SevenNet-0 (machine-learned potential) predicts that MoP (molybdenum monophosphide) (space group P63/mmc) has a unit cell volume (4 atoms) of 58.74 Å³ and a volume per atom of 14.68 Å³. optB86b-vdW gives LiReO4 (lithium rhenate(VII)) (space group I-4) a unit cell volume (Z = 2) of 246.1 Å³. r²SCAN predicts that Ca3MgC6 (space group Pm) has a unit cell volume (Z = 1) of 157.5 Å³. SevenNet-l3i5 (machine-learned potential) gives FeAl (space group Pm-3m) a unit cell volume of 23.66 Å³ and a number of atoms in the cell of 2. rev-vdW-DF2 gives As2S7 (space group P-1) a unit cell volume of 424.4 Å³ and a number of atoms in the cell of 18. r²SCAN predicts that MgTiB4 (space group Pmmm) has a unit cell volume (Z = 1) of 53.70 Å³. GGA-PBE predicts that BiRuFe2O6 (space group R3) has a unit cell volume (hexagonal axes) of 355.7 Å³ and a number of formula units Z of 3. GGA-PBE predicts that CoTe (space group P63/mmc) has a unit cell volume of 69.97 Å³ and a number of atoms in the cell of 4. PET-OMat-S (machine-learned potential) gives Mg4CuPdGe2 (space group P-6m2) a unit cell volume of 144.8 Å³ and a number of formula units Z of 1. GGA-PBEsol predicts that Ta5Ge3 (space group I4/mcm) has a unit cell volume (32 atoms) of 524.8 Å³. PBE+D3 gives SbSI (antimony sulfide iodide) (space group Pnma) a unit cell volume of 376.2 Å³ and a number of atoms in the cell of 12. r2SCAN+D3(BJ)-ATM gives MgBe2ZnSe3S (space group Cm) a unit cell volume of 313.9 Å³ and a number of formula units Z of 2. r²SCAN predicts that Ti3CrCo2 (space group Cmmm) has a unit cell volume of 162.7 Å³ and a number of formula units Z of 2. GGA-PBE predicts that ZnTe (zinc telluride) (space group R3m) has a unit cell volume (hexagonal axes) of 177.0 Å³ and a number of formula units Z of 3. r²SCAN gives Hf5Ga2C3 (space group R-3m) a unit cell volume (hexagonal axes) of 464.7 Å³, a number of formula units Z of 3 and a volume per atom of 15.49 Å³. LAK predicts that WPt2 (space group Immm) has a unit cell volume (6 atoms) of 93.22 Å³. GGA-PBEsol predicts that In2Ga3P3Se3 (space group Pmm2) has a unit cell volume (11 atoms) of 262.1 Å³. r2SCAN+rVV10 gives Ti6Ga2C3Bi2 (space group P-3m1) a unit cell volume (13 atoms) of 205.9 Å³. LAK predicts that ordered Ta0.5Nb0.5Te4 (space group P422) has a unit cell volume of 319.6 Å³ and a number of atoms in the cell of 10. GGA-PBE gives orthorhombic BaBr2 (space group Pnma) a unit cell volume of 425.3 Å³ and a number of formula units Z of 4. RPBE gives BaPbTeSe (space group R3m) a unit cell volume (hexagonal axes) of 459.3 Å³ and a number of formula units Z of 3. optPBE-vdW gives Ca2AgBiSe4 (space group P2/m) a unit cell volume (8 atoms) of 212.0 Å³. r²SCAN predicts that Ti2V2W2Zn (space group P4/mmm) has a unit cell volume of 210.4 Å³ and a number of formula units Z of 2. r²SCAN predicts that Ca3(PO4)2 (space group R-3m) has a unit cell volume (hexagonal axes) of 443.8 Å³ and a number of formula units Z of 3. MACE-MPA-0 (machine-learned potential) predicts that quartz (silicon dioxide) (space group P3221) has a unit cell volume (9 atoms) of 120.4 Å³. r²SCAN predicts that YZnAl (space group Imm2) has a unit cell volume (12 atoms) of 245.3 Å³. r²SCAN gives Pb4IF7 (space group Cmcm) a unit cell volume (48 atoms) of 915.4 Å³ and a volume per atom of 19.07 Å³. PET-MAD-S 1.6 (machine-learned potential) gives BSiSbN4 (space group R3) a unit cell volume (hexagonal axes, Z = 3) of 307.9 Å³ and a volume per atom of 14.66 Å³. LDA predicts that PbSnSeTe (space group R3m) has a unit cell volume (hexagonal axes, 12 atoms) of 344.9 Å³. LDA predicts that V2Ni3 (space group I4/mmm) has a unit cell volume (Z = 2) of 108.7 Å³ and a volume per atom of 10.87 Å³. GGA-PBEsol gives La6Ru3I2 (space group P-3m1) a unit cell volume of 329.4 Å³ and a number of atoms in the cell of 11. r²SCAN gives t-hafnium dioxide a unit cell volume of 66.54 Å³, a number of formula units Z of 2 and a volume per atom of 11.09 Å³.